CdLaSc (P4/nmm) by r2SCAN -> cell volume V (6 atoms) 176.2 Å³
Bi2O4Pd (P4/ncc) by r2SCAN -> unit cell volume 445.5 Å³, number of atoms in the cell 28
AgPt2 (P-3m1) by PET-OMAD-S (machine-learned potential) -> cell volume V 46.21 Å³, number of formula units Z 1
GaAlN2 (Pmm2) by r2SCAN -> volume of the unit cell (12 atoms) 130.7 Å³, volume per atom 10.89 Å³
zirconium monosulfide (ZrS) (I4_1md) by r2SCAN -> conventional cell volume (Z = 4) 143.1 Å³
BaC2Fe2 (I4/mmm) by HSE06 -> unit cell volume 136.4 Å³, number of formula units Z 2, volume per atom 13.64 Å³
Gd2Ge2O7 (C2/m) by HSE06 -> volume of the conventional unit cell (Z = 2) 320.8 Å³
Al2Ba6Ga10O25 (P1) by r2SCAN -> unit-cell volume (43 atoms) 663.9 Å³, volume per atom 15.44 Å³
MoTa3 (P2_1/m) by EAM (force field) -> cell volume 138.9 Å³, number of atoms in the cell 8
B20 AlPt (P2_13) by PBEsol -> cell volume (8 atoms) 115.4 Å³
Al2BFe2Tb (P4/mmm) by r2SCAN -> cell volume (Z = 1) 88.02 Å³
Cl2FeO2Sr2 (I4/mmm) by SevenNet-l3i5 (machine-learned potential) -> conventional cell volume (Z = 2) 265.0 Å³